DFT results

When SrInAlGe2 (P3m1, #156) is calculated with GGA-PBEsol, the unit-cell volume (5 atoms) is 122.1 Å³ and the volume per atom is 24.41 Å³. We ran LDA on LiNbPt2 (P4/mmm, #123) and found that its unit-cell volume (Z = 1) is 55.48 Å³. We ran SevenNet-l3i5 (machine-learned potential) on ScY2AlO6 (R3, #146) and found that its cell volume V (hexagonal axes) is 373.1 Å³ and its number of atoms in the cell is 30. We ran r²SCAN on In3AsSe6 (Cm, #8) and found that its unit cell volume (Z = 2) is 556.4 Å³. When CsMgAgTe2 (I-4m2, #119) is calculated with GGA-PBEsol, the cell volume V (10 atoms) is 321.6 Å³. When LiSr2BiSe (P63/mmc, #194) is calculated with r²SCAN, the volume of the unit cell is 301.2 Å³, the number of formula units Z is 2 and the volume per atom is 30.12 Å³. We ran LAK on ZrTiOSe (P-6m2, #187) and found that its conventional cell volume is 122.7 Å³ and its number of atoms in the cell is 8. When BaSrLa2Cu2B2O10 (P4, #75) is calculated with GGA-PBEsol, the unit cell volume is 224.6 Å³ and the number of atoms in the cell is 18. We ran GGA-PBEsol on Li (I4/mmm) (remark: doubtful) and found that its unit cell volume (2 atoms) is 40.09 Å³. When Cs2SeF2BrCl3 (Fmm2, #42) is calculated with LDA, the conventional cell volume (Z = 4) is 938.9 Å³. We ran PET-MAD-S 1.6+D3(BJ) (machine-learned potential) on GaIn2NAs2 (I-4m2) and found that its conventional cell volume (Z = 2) is 257.8 Å³. We ran MACE-MPA-0 (machine-learned potential) on KBiZr2O6 (P4/mmm) and found that its unit-cell volume (Z = 1) is 146.2 Å³. When ZnO (F-43m) is calculated with LDA, the cell volume V (8 atoms) is 92.02 Å³. When Ba3MgTe4 (Pnma, #62) is calculated with r²SCAN, the unit cell volume is 1323 Å³ and the number of atoms in the cell is 32. When InP is calculated with r²SCAN, the unit cell volume is 206.1 Å³ and the number of atoms in the cell is 8. When Mg4CoFe10O20 (I41/a, #88) is calculated with HSE06, the conventional cell volume is 1504 Å³, the number of atoms in the cell is 140 and the volume per atom is 10.74 Å³. We ran MACE-MPA-0 (machine-learned potential) on Pd3Cu7 (C2/m, #12) and found that its conventional cell volume is 262.1 Å³ and its number of atoms in the cell is 20. We ran r²SCAN on Ti3CrC (P21/m, #11) and found that its conventional cell volume (Z = 8) is 560.4 Å³. When Mo4IrPt2Ag (Pmm2, #25) is calculated with r²SCAN+rVV10, the unit cell volume (Z = 1) is 121.4 Å³ and the volume per atom is 15.17 Å³. When ZrNi3B2 (P6/mmm, #191) is calculated with r²SCAN, the unit cell volume (Z = 1) is 62.82 Å³. We ran r²SCAN0 on AlTi4N3 (P63/mmc) and found that its conventional cell volume is 176.2 Å³ and its number of formula units Z is 2. When In2S (Pn-3m, #224) is calculated with GGA-PBE, the unit cell volume (6 atoms) is 284.5 Å³. When Ti5Ru4Al (P4/mmm) is calculated with PET-MAD-S 1.6 (machine-learned potential), the volume of the unit cell is 148.4 Å³ and the number of formula units Z is 1. When CaMgTi2O6 (R3, #146) is calculated with LDA, the volume of the unit cell (hexagonal axes, Z = 3) is 320.1 Å³ and the volume per atom is 10.67 Å³.